Calculated properties

At the vdW-DF-cx level, triclinic BaSr$_{2}$NiS$_{2}$O$_{2}$ [No. 1] (remark: another spin order may be lower) shows a net magnetic moment of 2.0 μB per formula unit. At the PBE level, monoclinic V$_{3}$CrSi$_{3}$ [No. 12] shows a net magnetic moment of 0.00 μB per formula unit. At the HISS level, tetragonal MnIr$_{4}$ [No. 87] (remark: not the ground state) shows a net magnetic moment of 3.85 μB per formula unit. According to BEEF-vdW, tetragonal Fe$_{2}$Ni$_{9}$Pb [No. 123] (remark: another spin order may be lower) has a net magnetic moment of 10.39 μB per formula unit. According to r²SCANh, monoclinic Ag$_{2}$CuRuO$_{4}$ [No. 10] (remark: the magnetic order is undecided) has a net magnetic moment of 0.00 μB per formula unit. According to PBE, L12 Ni3Pt [Pm-3m] has a net magnetic moment of 2.36 μB per formula unit. At the r²SCAN level, monoclinic Cu$_{2}$RuO$_{3}$ [No. 12] shows a net magnetic moment of 2.00 μB per formula unit. At the r²SCAN level, tetragonal TiMoGeSi$_{3}$ [No. 99] (remark: the magnetic order is undecided) shows a net magnetic moment of 0.00 μB per formula unit. According to r²SCAN, monoclinic HfZrSeS$_{5}$ [No. 6] has a net magnetic moment of 0.00 μB per formula unit. According to HSE06+D3, monoclinic B$_{2}$SeS [No. 10] has a net magnetic moment of 0.00 μB per formula unit. According to r²SCAN, LiNd2OsO6 [P21/c] (remark: 4f moments left out) has a net magnetic moment of 0.00 μB per formula unit. According to r²SCAN, orthorhombic Sc$_{5}$Si$_{2}$Bi$_{2}$ [No. 64] has a net magnetic moment of 0.00 μB per formula unit. At the r²SCAN level, cubic Zn$_{4}$HfN$_{4}$ [No. 199] shows a net magnetic moment of 0.00 μB per formula unit. According to PBEsol, cubic Mn$_{4}$Rh$_{4}$Co$_{3}$IrSi$_{4}$ [No. 215] (remark: another spin order may be lower) has a net magnetic moment of 19.91 μB per formula unit. According to r²SCAN, monoclinic Sc$_{6}$C$_{2}$O$_{3}$ [No. 12] has a net magnetic moment of 0.00 μB per formula unit. According to r²SCAN, NiAs-type CrSb (remark: other calculations of this phase find no net moment) has a net magnetic moment of 3.08 μB per formula unit. At the PBEsol level, B2 CuTi [No. 221] (remark: doubtful) shows a net magnetic moment of 0.88 μB per formula unit. According to HSEsol, Li2AuP [Cmcm] has a net magnetic moment of 0.00 μB per formula unit. At the r²SCAN+D3(BJ) level, trigonal MgCu$_{2}$Zn$_{3}$O$_{6}$ [No. 157] (remark: another spin order may be lower) shows a net magnetic moment of 2.00 μB per formula unit. At the r²SCAN+rVV10 level, orthorhombic Sr$_{3}$CeS$_{7}$ [No. 44] shows a net magnetic moment of 0.00 μB per formula unit. At the r²SCAN+rVV10 level, AgZn2InTe4 [I-42m] shows a net magnetic moment of 0.00 μB per formula unit. At the PBE level, tetragonal KAlSi [No. 129] shows a net magnetic moment of 0.00 μB per formula unit. According to r²SCAN, cubic Ni$_{2}$SiO$_{4}$ [No. 227] (remark: other calculations of this phase find no net moment) has a net magnetic moment of 4.00 μB per formula unit. At the r²SCAN level, TmTcN2 [Pnma] (remark: 4f moments left out) shows a net magnetic moment of 0.00 μB per formula unit.